Cu4SnP10 (R3m), C on P's site, site 3a at 0 0 0.87 by r2SCAN with HSE06 band edges -> transition level above valence band (0/-1) 0.02 eV, transition level below conduction band (0/-1) 1.02 eV
tetragonal AgCuCdSiTe4 (I-4), Cd_Ag by r2SCAN+rVV10 with HSE06 band edges -> transition level above valence band (+1/0) 1.15 eV, transition level below conduction band (+1/0) 0.01 eV
trigonal SrGeTeO6 (P312), F_O by HSE06 -> transition level above valence band (+1/0) 3.87 eV, transition level below conduction band (+1/0) 1.26 eV, transition level above valence band (0/-1) 3.87 eV, transition level below conduction band (0/-1) 1.26 eV
hexagonal Ca2CuZn2P3 (P63/mmc), Mg_Cu by r2SCAN with HSE06 band edges -> transition level above valence band (+1/0) 0.86 eV, transition level below conduction band (+1/0) 0.02 eV
monoclinic gallium(III) telluride (Cc), Si_Ga, crystallographic site 4a located at 0.03, 0.25, 0.5 by r2SCAN+rVV10 with HSE06 band edges (remark: further charges may be stable) -> transition level above valence band (+1/-1) 0.98 eV, transition level below conduction band (+1/-1) 0.36 eV
ferroelectric lithium niobate (R3c), V_O by r2SCAN with HSE06 band edges (remark: further charges may be stable) -> transition level above valence band (+2/+1) 4.04 eV
trigonal Sc2In4O9 (P-3c1), Mg_Sc by DD-RSH-CAM (remark: further charges may be stable) -> transition level above valence band (0/-1) 1.73 eV, transition level below conduction band (0/-1) 3.33 eV
monoclinic SrB2S4 (P21/c), V_Sr by HSE06 -> transition level above valence band (+2/0) 0.53 eV, transition level below conduction band (+2/0) 3.30 eV, transition level above valence band (0/-2) 0.90 eV, transition level below conduction band (0/-2) 2.92 eV
amorphous Hf18.18Si18.18N18.18O45.45, Nb_Hf, site-averaged by HSE06 (remark: this method failed its lab check in oxides; a learned potential made the glass) -> transition level above valence band (+1/0) 2.83 eV, transition level below conduction band (+1/0) 1.55 eV, transition level above valence band (0/-1) 3.62 eV, transition level below conduction band (0/-1) 0.76 eV
Bi25GaO39 (P1), Cl on O's site, site 1a at 0.16 1.0 0.71 by HSE06 -> transition level above valence band (+1/-1) 2.90 eV, transition level below conduction band (+1/-1) 0.53 eV
orthorhombic Cu2SiSeS2 (Imm2), F_S by r2SCAN with HSE06 band edges (remark: further charges may be stable) -> transition level above valence band (+1/-1) 1.17 eV, transition level below conduction band (+1/-1) 0.09 eV
monoclinic Ti2Pt2SnSi (Pm), N_Si, crystallographic site 1a located at 0.25, 0, 0.24 by r2SCAN with HSE06 band edges (remark: further charges may be stable) -> transition level above valence band (-1/-2) 0.74 eV, transition level below conduction band (-1/-2) 0.70 eV, transition level above valence band (-2/-3) 1.05 eV, transition level below conduction band (-2/-3) 0.38 eV
MgSnSb2 (I-42d), interstitial Sn by r2SCAN+rVV10 with HSE06 band edges (remark: further charges may be stable) -> transition level above valence band (+2/+1) 0.50 eV, transition level below conduction band (+2/+1) 0.53 eV, transition level above valence band (+1/0) 0.65 eV, transition level below conduction band (+1/0) 0.37 eV
rhombohedral TlCd(NO2)3 (R3), F_O, 9b (0.0, 0.77, 0.29) by HSE06 -> transition level above valence band (+1/0) 0.96 eV, transition level below conduction band (+1/0) 2.90 eV
tetragonal terbium phosphate (I41/amd), Tb_i by HSE06 (remark: 4f levels left out) -> transition level above valence band (+3/+1) 4.04 eV, transition level below conduction band (+3/+1) 3.84 eV, transition level above valence band (+1/-1) 5.34 eV, transition level below conduction band (+1/-1) 2.54 eV, transition level above valence band (-1/-3) 6.36 eV
α-TiNI (Pmmn), S on N's site by HSE06 -> transition level above valence band (+1/0) 0.55 eV, transition level below conduction band (+1/0) 0.00 eV
monoclinic YScO2Se (P21/m), Zr_Y by HSE06 (remark: further charges may be stable) -> transition level above valence band (+1/0) 2.81 eV, transition level below conduction band (+1/0) 0.44 eV
BaSi4O9 (P-6c2), Cl on O's site, site 12l at 0.11 0.44 0.11 by r2SCAN with HSE06 band edges -> transition level above valence band (+1/-1) 4.43 eV, transition level below conduction band (+1/-1) 1.75 eV
trigonal Mo2SeS3 (P3m1), Gd_Mo, crystallographic site 1a located at 0, 0, 0 by r2SCAN+rVV10 with HSE06 band edges (remark: further charges may be stable; 4f levels left out) -> transition level above valence band (0/-1) 0.09 eV, transition level below conduction band (0/-1) 1.08 eV
NaBH4 (P42/nmc), Sr on Na's site by HSE06 -> transition level above valence band (+1/0) 6.56 eV, transition level below conduction band (+1/0) 1.06 eV, transition level above valence band (0/-1) 7.22 eV, transition level below conduction band (0/-1) 0.39 eV
monoclinic Y2OS2 (P21/c), H_i by DD-RSH-CAM -> transition level above valence band (+1/-1) 2.30 eV, transition level below conduction band (+1/-1) 1.74 eV
2H β-gallium selenide, Sb_Se by HSE06 -> transition level above valence band (0/-1) 0.30 eV, transition level below conduction band (0/-1) 1.59 eV
cubic Ga3AlN4 (P-43m), Mg_Ga by r2SCAN with HSE06 band edges (remark: further charges may be stable) -> transition level above valence band (0/-1) 0.67 eV, transition level below conduction band (0/-1) 2.96 eV
MgAs4 (P41212), Mg vacancy by r2SCAN with HSE06 band edges (remark: further charges may be stable) -> transition level above valence band (-1/-2) 0.49 eV, transition level below conduction band (-1/-2) 0.98 eV
MgCd2ZnTe4 (I-4), Zn vacancy by r2SCAN+rVV10 with HSE06 band edges (remark: further charges may be stable) -> transition level above valence band (+2/0) 0.10 eV, transition level below conduction band (+2/0) 2.04 eV, transition level above valence band (-1/-2) 0.93 eV, transition level below conduction band (-1/-2) 1.21 eV
rhombohedral KTbS2 (R-3m), P_S by HSE06 (remark: further charges may be stable; 4f levels left out) -> transition level above valence band (+3/+1) 0.71 eV, transition level below conduction band (+3/+1) 2.48 eV, transition level above valence band (+1/0) 1.12 eV, transition level below conduction band (+1/0) 2.08 eV, transition level above valence band (0/-1) 1.29 eV, transition level below conduction band (0/-1) 1.91 eV
zinc blende magnesium selenide, As_Se by DD-RSH-CAM (remark: further charges may be stable) -> transition level above valence band (+3/+1) 0.86 eV, transition level below conduction band (+3/+1) 3.76 eV, transition level above valence band (+1/0) 1.46 eV, transition level below conduction band (+1/0) 3.16 eV, transition level above valence band (0/-1) 2.29 eV, transition level below conduction band (0/-1) 2.33 eV
alpha-BaCu2Se2, V_Se, 4c (0.34, 0.25, 0.46) by r2SCAN with HSE06 band edges -> transition level above valence band (+2/0) 0.35 eV, transition level below conduction band (+2/0) 1.34 eV, transition level above valence band (0/-1) 1.40 eV, transition level below conduction band (0/-1) 0.28 eV, transition level above valence band (-1/-2) 1.66 eV, transition level below conduction band (-1/-2) 0.03 eV
orthorhombic AgVO3·H2O (Pnma), Vac_O, 4c (0.45, 0.25, 0.84) by r2SCAN+rVV10 with HSE06 band edges -> transition level above valence band (-1/-2) 3.06 eV, transition level below conduction band (-1/-2) 0.27 eV
orthorhombic MgHg2S3 (Imm2), Hg_S, Wyckoff position 4d (0, 0.16, 0.25) by DD-RSH-CAM (remark: From another starting structure this defect rearranged the whole cell, so a lower form exists, its energies are upper limits, and its levels may be wrong) -> transition level above valence band (+2/+1) 1.91 eV, transition level below conduction band (+2/+1) 0.04 eV, transition level above valence band (+1/0) 1.95 eV, transition level below conduction band (+1/0) 0.01 eV
T2-MgAl2C2, N_C by r2SCAN with HSE06 band edges -> transition level above valence band (+1/0) 2.48 eV, transition level below conduction band (+1/0) 0.01 eV
AgGa3As2Se2 (#115), Ag-site Nd by HSE06 (remark: further charges may be stable; 4f levels left out) -> transition level above valence band (+2/+1) 0.91 eV, transition level below conduction band (+2/+1) 0.04 eV, transition level above valence band (+1/0) 0.94 eV, transition level below conduction band (+1/0) 0.00 eV